DFT results

[r2SCAN] AlSnO(BO3) (Pnma): volume = 11.4 Å³/atom
[r2SCAN] Au₂Be (I4/mmm, #139): volume = 14.3 Å³/atom
[PBE] Sc₆RuPd₂ (P-62m, #189): volume = 20.5 Å³/atom
[r2SCAN] Rb₂AlH₅ (P4/mmm, #123): volume = 17.4 Å³/atom
[r2SCAN] ZrNS (P-3m1, #164): volume = 15.9 Å³/atom
[r2SCAN] LiMg₂Hg₂Al (Pmma, #51): volume = 19.1 Å³/atom
[LDA] AgIn (P-3m1, #164): volume = 19.6 Å³/atom
[r2SCAN+rVV10] Ca₂Tl₉N (P-3m1, #164): volume = 26.7 Å³/atom